Simulation summary

We ran DFT-PBEsol on Y3Tc2Ge3 (Cmcm, no. 63) and found that its formation enthalpy is -0.67 eV/atom.